DFT results

crystal  theory  unit cell volume [Å³]  number of formula units Z
α-NdB₃O₆  r2SCAN  406.4  4